Task: estimate the PBEsol result for CsRbHfCl$_{4}$Br$_{2}$ (I$\bar{4}$m2).
Answer: cell volume V (Z = 2) 563.6 Å³ and volume per atom 31.31 Å³

Q: What does HSE06 give for KGaSbH (P6$_{3}$mc)?
A: The cell volume V (8 atoms) is 201.3 Å³.

Task: estimate the r²SCAN result for HfFe$_{4}$Sn (F$\bar{4}$3m).
Answer: cell volume V (Z = 4) 352.8 Å³

Task: estimate the PET-OMat-S (machine-learned potential) result for SnSi$_{7}$C$_{4}$Ge$_{4}$ (P3m1).
Answer: cell volume V 261.8 Å³ and number of formula units Z 1

Task: estimate the r²SCAN result for Gd$_{6}$MnBi$_{2}$ (P$\bar{6}$2m).
Answer: cell volume V 269.2 Å³ and number of formula units Z 1

Task: estimate the r2SCAN+U+rVV10 result for MnPO$_{4}$ (C2/c).
Answer: cell volume V (Z = 12) 875.5 Å³

Q: What does r²SCAN give for ordered Mo$_{0.5}$W$_{0.5}$InO$_{4}$ (P$\bar{1}$)?
A: The cell volume V (12 atoms) is 146.0 Å³.

Task: estimate the PET-OMAD-S (machine-learned potential) result for MgCrO$_{4}$ (Cmcm).
Answer: cell volume V 290.8 Å³ and number of atoms in the cell 24

Q: What does PBEsol give for Cu$_{2}$Si (Immm)?
A: The cell volume V is 71.13 Å³ and the number of formula units Z is 2.

Task: estimate the PBEsol result for Ac2CuGa (Fm-3m).
Answer: cell volume V 439.4 Å³ and number of formula units Z 4

Q: What does RPBE give for distorted rutile MoO$_{2}$?
A: The cell volume V is 136.3 Å³, the number of atoms in the cell is 12 and the volume per atom is 11.36 Å³.

Task: estimate the SCAN result for ordered Ge$_{0.125}$Si$_{0.875}$ (P$\bar{4}$m2).
Answer: cell volume V (8 atoms) 162.1 Å³